Computed values

orthorhombic Y3CuGe3 (Imm2, no. 44) by r2SCAN => maximum on-site magnetic moment 0.08 Bohr magnetons, magnetic polarization J 0.05 T, Fermi-level spin polarization magnitude 19 %, magnetic energy difference ΔE = E_other − EFM (lowest-energy other order) 5 meV per magnetic atom
rhombohedral Y8Sb4AsSe3 (R-3m, no. 166) by r2SCAN+rVV10 => formation energy per atom -1.71 eV atom⁻¹